Calculated properties

r²SCAN gives CuMgO2 (space group I41/amd) (at 600 kelvin) a median MFP of heat-carrying phonons of 24 nm, a median group velocity of heat-carrying phonons of 3.6 km s⁻¹ and a median relaxation time of heat-carrying phonons of 6.2 ps.
r²SCAN predicts that VS (space group P63/mmc) (at 300 kelvin) has a median MFP of heat-carrying phonons of 66 nm, a median group velocity of heat-carrying phonons of 3.6 km s⁻¹ and a median relaxation time of heat-carrying phonons of 16 ps.
r²SCAN predicts that La6Sb4O12Se3 (space group Fd-3m) (at 300 kelvin) has a median MFP of heat-carrying phonons of 23 nm, a median group velocity of heat-carrying phonons of 2.1 km s⁻¹ and a median relaxation time of heat-carrying phonons of 11 ps.
r²SCAN predicts that ReTeS (space group F-43m) (at 300 kelvin) has a median MFP of heat-carrying phonons of 120 nm, a median group velocity of heat-carrying phonons of 2.2 km s⁻¹ and a median relaxation time of heat-carrying phonons of 52 ps.
r²SCAN gives spinel ZnSc2Se4 (at 300 kelvin) a median MFP of heat-carrying phonons of 100 nm, a median group velocity of heat-carrying phonons of 2.4 km s⁻¹ and a median relaxation time of heat-carrying phonons of 33 ps.
r2SCAN+rVV10 predicts that B4 MgSe (at 300 kelvin) has a median MFP of heat-carrying phonons of 81 nm, a median group velocity of heat-carrying phonons of 2.2 km s⁻¹ and a median relaxation time of heat-carrying phonons of 30 ps.
r²SCAN gives Pd(SeO3)2 (space group P21/c) (at 300 kelvin) a median MFP of heat-carrying phonons of 85 nm, a median group velocity of heat-carrying phonons of 2.7 km s⁻¹ and a median relaxation time of heat-carrying phonons of 27 ps.
r²SCAN gives Na2AgAs (space group Cmcm) (at 300 K) a median MFP of heat-carrying phonons of 8.8 nm, a median group velocity of heat-carrying phonons of 1.9 km s⁻¹ and a median relaxation time of heat-carrying phonons of 4.3 ps.